[r2SCAN+rVV10] C6O10N10F2 (space group P21/c): avg. Bader charge (C) = 0.96 e, avg. Bader charge (O) = -0.39 e, avg. Bader charge (N) = -0.06 e, avg. Bader charge (F) = -0.65 e
[r2SCAN] Sr2RhCu3Ga4 (space group P-4m2): avg. Bader charge (Sr) = 1.37 e, avg. Bader charge (Rh) = -0.86 e, avg. Bader charge (Cu) = -0.49 e, avg. Bader charge (Ga) = -0.11 e
[r2SCAN] Al4 Rh2 Zr5 (space group Pbam): avg. Bader charge (Zr) = 1.20 e, avg. Bader charge (Rh) = -2.28 e, avg. Bader charge (Al) = -0.37 e
[r2SCAN] Hf2 Sc4 Zr1 (space group Immm): avg. Bader charge (Sc) = 0.64 e, avg. Bader charge (Hf) = -1.62 e, avg. Bader charge (Zr) = 0.69 e
[r2SCAN+U+rVV10] Cl6 Co2 Na1 Tl1 (space group C2/c): avg. Bader charge (Na) = 0.89 e, avg. Bader charge (Tl) = 0.77 e, avg. Bader charge (Co) = 1.22 e, avg. Bader charge (Cl) = -0.69 e
[r2SCAN+rVV10] Cu1 In2 Li1 Te4 (space group I-4): avg. Bader charge (Li) = 0.87 e, avg. Bader charge (Cu) = 0.23 e, avg. Bader charge (In) = 0.82 e, avg. Bader charge (Te) = -0.69 e
[r2SCAN+rVV10] Ag1 Br8 Na2 Pa1 (space group P2/m): avg. Bader charge (Na) = 0.88 e, avg. Bader charge (Ag) = 0.51 e, avg. Bader charge (Pa) = 2.43 e, avg. Bader charge (Br) = -0.59 e
[r2SCAN+rVV10] As1 Cl3 Sr2 Yb1 (space group P4/mmm): avg. Bader charge (Sr) = 1.51 e, avg. Bader charge (Yb) = 1.51 e, avg. Bader charge (As) = -1.98 e, avg. Bader charge (Cl) = -0.85 e
[r2SCAN] In4 Pt1 Zn1 (space group P4/mmm): avg. Bader charge (Pt) = -1.31 e, avg. Bader charge (Zn) = -0.35 e, avg. Bader charge (In) = 0.41 e
[r2SCAN] Si3 Y4 (space group I-43d): avg. Bader charge (Y) = 1.61 e, avg. Bader charge (Si) = -2.15 e
[r2SCAN] Ag1 B1 Pd2 Pt1 (space group P4/mmm): avg. Bader charge (Pd) = -0.02 e, avg. Bader charge (Pt) = -0.37 e, avg. Bader charge (Ag) = 0.22 e, avg. Bader charge (B) = 0.19 e
[r2SCAN+U] Cs2 O12 Pu3 Th1 (space group R-3): avg. Bader charge (Cs) = 0.93 e, avg. Bader charge (Th) = 2.80 e, avg. Bader charge (Pu) = 2.71 e, avg. Bader charge (O) = -1.07 e